Computed values

DFT-r2SCAN predicts that the (100) surface of orthorhombic LiPrGe2 [Pnma] (Li-terminated, with Pr beneath) has a work function of 3.03 eV.
DFT-r2SCAN predicts that the (110) surface of GdFe4Al8 [I4/mmm] (ending in GdFe2 over 2 Al) has a work function of 3.46 eV.
DFT-r2SCAN predicts that the (001) surface of tetragonal Cr2Al [I4/mmm] (Al-terminated, with Cr beneath) has a work function of 3.06 eV.
DFT-r2SCAN gives the (101) surface of tetragonal MnAlSi [I4mm] (Al-terminated, with Mn beneath) a work function of 4.43 eV.
DFT-r2SCAN predicts that the (111) surface of cubic Ti6AuGa [Pm-3] (terminated by 3 Ti, with Ga beneath) has a work function of 3.39 eV.
DFT-r2SCAN gives a thin (110)-oriented layer of HfPd2In (about 10 Å thick, with Sn for the outermost In) a work function of 4.22 eV.
DFT-r2SCAN gives the (110) surface of cubic MnNiGe [F-43m] a work function of 4.37 eV.
DFT-r2SCAN predicts that the (111) surface of cubic Nb6RhAu [Pm-3] has a work function of 3.86 eV.
DFT-r2SCAN gives the (100) surface of cubic Zr3Ta3N [Fd-3m] (Zr-terminated, with 2 Ta beneath) a work function of 3.84 eV.
DFT-r2SCAN predicts that the (100) surface of tetragonal MgSc2Pt2 [P4/mbm] (11.2 Å film) has a work function of 3.49 eV.
DFT-r2SCAN predicts that the (101) surface of YCoGa5 [P4/mmm] (ending in Y over Ga) has a work function of 2.87 eV.
DFT-HSE06 predicts that the (010) surface of Y2PdAuAl4 [Amm2] (10.9 Å film) has a work function of 4.05 eV.
DFT-r2SCAN predicts that the (110) surface of tetragonal MnFe8 [I4/mmm] has a work function of 4.64 eV.
DFT-r2SCAN gives the (201) surface of BaPdSi [P213] a work function of 3.13 eV.
DFT-r2SCAN predicts that the (01-12) surface of trigonal TlCoTe2 [P-3m1] has a work function of 4.33 eV.
DFT-PBEsol predicts that the (010) surface of monoclinic Ta3NbV [C2/m] (4.5 Å film) has a work function of 4.60 eV.
DFT-r2SCAN predicts that the (010) surface of orthorhombic Rh3B [Pnma] has a work function of 4.26 eV.
DFT-r2SCAN predicts that the (100) surface of tetragonal Sc2Zn2In [P4/mbm] has a work function of 3.58 eV.
DFT-r2SCAN gives the (001) surface of orthorhombic RhSn [Pnma] a work function of 4.26 eV.
DFT-PBEsol predicts that the (001) surface of Y2Pt6Al [C2/m] (6.0 Å film) has a work function of 4.72 eV.
DFT-r2SCAN gives the (100) surface of β-Ti3Au [Pm-3n] a work function of 3.78 eV.
DFT-r2SCAN predicts that the (101) surface of tetragonal Sr2Ir4AlSi3 [P-4m2] (terminated by half a layer of Sr, with IrSi beneath) has a work function of 2.99 eV.
DFT-r2SCAN gives the (01-15) surface of Sc4Bi3Se [R-3m] a work function of 3.85 eV.
N12 predicts that the (100) surface of orthorhombic HfNb3CN2 [Imm2] (11.0 Å film) has a work function of 2.92 eV.